We ran hybrid DFT (HSE06) on Ga2AlP2As in Cm, monoclinic and found that its calculated band gap is 2.07 eV.
When PtSnSi in R-3m is calculated with DFT (r2SCAN), the real relative permittivity (n² − k²) at 633 nm is -14 and the Im(ε) at 633 nm is 13.
When free holes in Sr2ScAlS5 in Cmc2_1, orthorhombic is calculated with r2SCAN with spin–orbit coupling, the S at carrier concentration 1e+18 cm⁻³ and T = 300 K is 555 uV/K, the S at carrier concentration 1e+19 cm⁻³ and T = 300 K is 360 uV/K, the S at carrier concentration 1e+20 cm⁻³ and T = 300 K is 184 uV/K and the S at carrier concentration 1e+21 cm⁻³ and T = 300 K is 76 uV/K.
We ran r2SCAN+rVV10 on InTe in P6_3/mmc, hexagonal and found that its ρλ figure of merit along the worst transport axis is 26.3 ×10⁻¹⁶ Ω m².
We ran DFT (PBEsol) on a (10-11) slab of V4W in R-3m, rhombohedral (thickness t = 10.6 Å) and found that its E_surf is 3.09 J m-2.
We ran DFT (LDA) on Zn2CrWN4 in P3m1 (2 + 2 superlattice) and found that its D(E) averaged from about 0.4 eV below to about 0.4 eV above E_F is 0.144 states/eV per atom.
We ran DFT (PBEsol) on TaNb2Cr2N5 in Imm2, orthorhombic (external pressure of 5 GPa) and found that its average volume per atom is 9.6 A^3/atom.
We ran DFT (r2SCAN) on KFeO2 in R3, rhombohedral and found that its calculated density is 2.92 g/cm³, its formation energy with respect to competing phases is 94 meV per atom and its crystal binding energy relative to isolated atoms is 4.51 eV per atom.